Computed values

Compound; Space group; Theory; Result
Ta5V; Cmmm, #65; HSE06; unit cell volume (12 atoms) 208.6 Å³
InGe2; P-3; r2SCAN; "cell volume V 455.9 Å³; number of atoms in the cell 18; volume per atom 25.33 Å³"
CdMgPbSe4Zn; I-4, #82; PBEsol; "cell volume 452.0 Å³; number of formula units Z 2; volume per atom 28.25 Å³"
AlInN5Sc3; Imm2, #44; PET-OMat-S (machine-learned potential); "cell volume (20 atoms) 225.3 Å³; volume per atom 11.26 Å³"
GeMg2N4Si; I-4, #82; PBEsol; "conventional cell volume (16 atoms) 178.7 Å³; volume per atom 11.17 Å³"
AcBrGeMg; R-3m, #166; vdW-DF2; cell volume V (hexagonal axes, 24 atoms) 794.1 Å³
AgAuInY3; I4/mmm, #139; r2SCAN; unit cell volume (24 atoms) 586.6 Å³
A7 Sb; -; LDA; conventional cell volume (hexagonal axes, 6 atoms) 178.9 Å³